MgHfIrCu in F-43m by r²SCAN → absorption of a small sphere in water (400 to 700 nm) 17 μm²/μm³, absorption of a small sphere in water (700 to 1350 nm) 7.2 μm²/μm³
AlPt₅P in P4/mmm by r²SCAN → absorption of a small sphere in water (400 to 700 nm) 10 μm²/μm³, absorption of a small sphere in water (700 to 1350 nm) 2.2 μm²/μm³
GaCuYLa in F-43m by r²SCAN → absorption of a small sphere in water (400 to 700 nm) 16 μm²/μm³, absorption of a small sphere in water (700 to 1350 nm) 5.6 μm²/μm³
Tc₂La₂Cl in P6₃/mmc by r2SCAN+rVV10 → absorption of a small sphere in water (400 to 700 nm) 11 μm²/μm³, absorption of a small sphere in water (700 to 1350 nm) 3.9 μm²/μm³
SrPd2AlSn in P4/nmm by r²SCAN → absorption of a small sphere in water (400 to 700 nm) 36 μm²/μm³, absorption of a small sphere in water (700 to 1350 nm) 4.8 μm²/μm³
AgPd₆Zr in P4/mmm by r²SCAN → absorption of a small sphere in water (400 to 700 nm) 11 μm²/μm³, absorption of a small sphere in water (700 to 1350 nm) 6.2 μm²/μm³
ZnAgPdZr in F-43m by r²SCAN → absorption of a small sphere in water (400 to 700 nm) 18 μm²/μm³, absorption of a small sphere in water (700 to 1350 nm) 8.6 μm²/μm³
SnZn₄Au₃Sr₂ in P-4m2 by r²SCAN → absorption of a small sphere in water (400 to 700 nm) 21 μm²/μm³, absorption of a small sphere in water (700 to 1350 nm) 4.7 μm²/μm³
Sn₂Ca₆NSe in Fm-3m by r2SCAN+rVV10 → absorption of a small sphere in water (400 to 700 nm) 9.1 μm²/μm³, absorption of a small sphere in water (700 to 1350 nm) 5.1 μm²/μm³
LaAg10Zn2 in Fmmm by r²SCAN → absorption of a small sphere in water (400 to 700 nm) 26 μm²/μm³, absorption of a small sphere in water (700 to 1350 nm) 2.6 μm²/μm³
Y₈Ge₃AsTe₃ in R-3m by r2SCAN+rVV10 → absorption of a small sphere in water (400 to 700 nm) 15 μm²/μm³, absorption of a small sphere in water (700 to 1350 nm) 5.9 μm²/μm³
Al₃Ag₂La₂ in C2/m by r²SCAN → absorption of a small sphere in water (400 to 700 nm) 18 μm²/μm³, absorption of a small sphere in water (700 to 1350 nm) 5.0 μm²/μm³
ZnCu₂La₂ in Cmmm by r²SCAN → absorption of a small sphere in water (400 to 700 nm) 24 μm²/μm³, absorption of a small sphere in water (700 to 1350 nm) 4.6 μm²/μm³
Mg2Pd3In in P-3m1 by r²SCAN → absorption of a small sphere in water (400 to 700 nm) 39 μm²/μm³, absorption of a small sphere in water (700 to 1350 nm) 1.9 μm²/μm³
In₆Ni₄Ba in I-42m by r²SCAN → absorption of a small sphere in water (400 to 700 nm) 12 μm²/μm³, absorption of a small sphere in water (700 to 1350 nm) 3.3 μm²/μm³
PdNi₂Te₂ in C2/c by r²SCAN → absorption of a small sphere in water (400 to 700 nm) 22 μm²/μm³, absorption of a small sphere in water (700 to 1350 nm) 5.1 μm²/μm³
PdSc₃O in I4/mcm by r²SCAN → absorption of a small sphere in water (400 to 700 nm) 18 μm²/μm³, absorption of a small sphere in water (700 to 1350 nm) 7.7 μm²/μm³
NbCe₄O₁₀ in R-3m by r2SCAN+U → absorption of a small sphere in water (400 to 700 nm) 2.4 μm²/μm³, absorption of a small sphere in water (700 to 1350 nm) 0.42 μm²/μm³
WV₈Nb₃ in P3m1 by r²SCAN → absorption of a small sphere in water (400 to 700 nm) 9.4 μm²/μm³, absorption of a small sphere in water (700 to 1350 nm) 2.8 μm²/μm³
Sn₇La₃ in Cmmm by r²SCAN → absorption of a small sphere in water (400 to 700 nm) 15 μm²/μm³, absorption of a small sphere in water (700 to 1350 nm) 4.4 μm²/μm³
Ru2PdGa4 in I4/mmm by r²SCAN → absorption of a small sphere in water (400 to 700 nm) 19 μm²/μm³, absorption of a small sphere in water (700 to 1350 nm) 7.1 μm²/μm³
hexagonal Laves phase Be₂V by r²SCAN → absorption of a small sphere in water (400 to 700 nm) 14 μm²/μm³, absorption of a small sphere in water (700 to 1350 nm) 3.6 μm²/μm³
Ga₄IrRhLa₂ in Amm2 by r²SCAN → absorption of a small sphere in water (400 to 700 nm) 16 μm²/μm³, absorption of a small sphere in water (700 to 1350 nm) 5.5 μm²/μm³
L21 Ni₂MgSb by r²SCAN → absorption of a small sphere in water (400 to 700 nm) 16 μm²/μm³, absorption of a small sphere in water (700 to 1350 nm) 9.1 μm²/μm³